Simulation summary

With r2SCAN+rVV10, we obtain for Sr₅InSe₆ in C2/m a splitting between the top valence band and the next same-spin band of 1.32 eV.

Calculations on Li6CuB4O10 in P-1 (at 600 K) with r²SCAN yield a cubic anharmonic force as a percentage of the harmonic force at classical thermal displacements of 21, a percent of heat-carrying phonon scattering due to four-phonon processes of 35 and a Wigner coherence term as a percentage of total κL of 40.

With r²SCAN, we obtain for Ba2Pd3PtSb4 in P-4m2 an unscreened free-electron (Drude) plasma energy of 4.07 eV, a lowest principal unscreened plasma frequency of 1.56 eV, an energy of the lowest-lying plasmon of 11.95 eV, a plasmonic figure of merit −ε′/ε″ at 633 nm of 0.37, a total solar absorptance of an opaque surface of 43 % and a luminous transmittance of a 10 nm thick film of 51 %.

Calculations on Cr₅O₁₂ in R3̄ with r2SCAN+U yield an average volume per atom of 14.6 Å3/atom.